DFT results

r²SCAN gives PdAgAu (C2) an incompressibility of 146 GPa.

r²SCAN+rVV10 predicts that MgCdTeSe (Cc) has an incompressibility of 46 GPa.

r²SCAN gives the cobalt silicide Co5Si3 (P6_3/mcm) an incompressibility of 197 GPa.

r²SCAN predicts that Fe13Sn3 intermetallic (Pm-3m) has an incompressibility of 143 GPa.

r²SCAN+rVV10 predicts that the protactinium manganese silicide PaMnSi2 (Cmcm) has an incompressibility of 120 GPa.

PBEsol predicts that the vanadium rhodium silicide V5RhSi2 (P-4m2) has an incompressibility of 224 GPa.

r²SCAN gives In4GaSn2 intermetallic (R-3m) an incompressibility of 44 GPa.

r²SCAN predicts that the magnesium copper silicide Mg6Cu16Si7 (Fm-3m) has an incompressibility of 123 GPa.

r²SCAN predicts that Ca3CoN3 (P63/m) has an incompressibility of 85 GPa.

MACE-MPA-0 (machine-learned potential) gives the zirconium tungsten carbide Zr5WC3 (P3m1) an incompressibility of 119 GPa.

PBEsol predicts that the strontium chromium fluoride SrCrF6 (Fm-3m) has an incompressibility of 54 GPa.

PBEsol gives Chevrel-phase Mo6SnSe8 an incompressibility of 71 GPa.

r²SCAN predicts that Mg2Pd6Pt intermetallic (P4_2/mnm) has an incompressibility of 156 GPa.

r²SCAN gives the lanthanum indium sulfide LaInS3 (Pnma) an incompressibility of 80 GPa.

r²SCAN predicts that Hf3ZrZn2 intermetallic (P4/mmm) has an incompressibility of 114 GPa.

r²SCAN+U gives cobalt blue (Al2CoO4) an incompressibility of 211 GPa.